Calculated properties

Cs2Au (P-3m1) by r2SCAN+rVV10 => density 3.94 g/cm³, energy above competing phases 54 meV/atom, cohesive energy 1.96 eV/atom, states at Fermi level 0.76 per eV per atom
non-crystalline Se9.6Si20Te70.4 by a learned potential => density 4.696 g/cm³, number density 27.449 atoms/nm³, mean coordination 2.501
ScAu2In (Fm-3m) by r²SCAN => density 12.02 g/cm³, energy above competing phases 17 meV/atom, cohesive energy 4.00 eV/atom, states at Fermi level 0.43 per eV per atom
HfTa3Si2 (Fmm2) by r²SCAN => density 13.02 g/cm³, energy above competing phases 34 meV/atom, cohesive energy 7.24 eV/atom, states at Fermi level 0.54 per eV per atom
Au2GaAlO4 (Pnnm) by r²SCAN => density 9.945 g/cm³, mean distance to the nearest neighbour 1.976 Å, lattice constant a 5.120 Å, lattice constant b 12.27 Å, lattice constant c 2.949 Å, mean distance from the Au site to its 2 nearest neighbours 2.102 Å
La2MgPtSe5 (P21) by r2SCAN+rVV10 => density 6.69 g/cm³, energy above competing phases 78 meV/atom, cohesive energy 4.97 eV/atom
LiZn4AlSi6S6 (Cmc21) by r2SCAN+rVV10 => density 3.07 g/cm³, energy above competing phases 51 meV/atom, cohesive energy 4.01 eV/atom
amorphous Ti45Zn31Ba15Ta9 oxide by r2SCAN+rVV10 (remark: a learned potential made the glass) => density 5.18 g/cm³
Sc3RuSi3 (C2/m) by r²SCAN => density 4.36 g/cm³, energy above competing phases 9 meV/atom, cohesive energy 5.54 eV/atom, states at Fermi level 0.42 per eV per atom
RhZn3 (I4/mmm) by r²SCAN => density 9.22 g/cm³, energy above competing phases 22 meV/atom, cohesive energy 2.83 eV/atom, states at Fermi level 0.31 per eV per atom
PbSe3 (P21/m) by r2SCAN+rVV10 => density 6.25 g/cm³, energy above competing phases 93 meV/atom, cohesive energy 3.04 eV/atom
TaAg3 (P-6m2) by GGA-PBEsol => density 12.40 g/cm³, mean distance to the nearest neighbour 2.853 Å, lattice constant a 2.853 Å, lattice constant c 9.588 Å, mean distance from the Ag site to its 12 nearest neighbours 2.878 Å
indium monosulfide (Pnnm) by r²SCAN => density 4.44 g/cm³; vs experiment: density 5.2 g/cm³ (orthorhombic, 298 K)
chalcopyrite zinc silicon arsenide (I-42d) by r2SCAN+rVV10 => density 4.75 g/cm³, cohesive energy 3.42 eV/atom; vs experiment: density 4.7 g/cm³ (chalcopyrite)
Sr10Mg5W3Mo2O30 (I4/m) by r²SCAN => density 5.98 g/cm³, energy above competing phases 0 meV/atom, cohesive energy 5.91 eV/atom
ScHfSb (P4/nmm) by r²SCAN => density 8.37 g/cm³, energy above competing phases 18 meV/atom, cohesive energy 5.07 eV/atom, states at Fermi level 0.82 per eV per atom
RhPdBi (P4/nmm) by r²SCAN (remark: elastically unstable) => density 12.3 g/cm³
molybdenum monocarbide (F-43m) by r²SCAN => density 7.00 g/cm³, energy above competing phases 581 meV/atom, cohesive energy 6.20 eV/atom, states at Fermi level 0.43 per eV per atom; vs experiment: MoC (hexagonal): density 9150 kg/m³
ZnIn2F4 (P21/m) by r2SCAN+rVV10 => density 5.35 g/cm³
double perovskite La2MgSnO6 by r²SCAN => density 6.61 g/cm³, energy above competing phases -13 meV/atom, cohesive energy 6.06 eV/atom
Zr6ZnSn (Pm-3) by r²SCAN => density 7.031 g/cm³, mean distance to the nearest neighbour 2.828 Å, lattice constant a 5.569 Å, mean distance from the Zn site to its 12 nearest neighbours 3.102 Å
Ni2B (I4/mcm) by r2SCAN+rVV10 => density 8.38 g/cm³, energy above competing phases -25 meV/atom, cohesive energy 5.65 eV/atom, states at Fermi level 0.57 per eV per atom; vs experiment: density 7.9 g/cm³ (298 K)
In6AlSb3As4 (R3m) by r²SCAN => density 6.663 g/cm³, mean distance to the nearest neighbour 2.838 Å, lattice constant a 4.079 Å, lattice constant c 71.64 Å, mean distance from the Sb site to its 6 nearest neighbours 3.004 Å
Y4CoPt (C2/c) by r²SCAN => density 6.66 g/cm³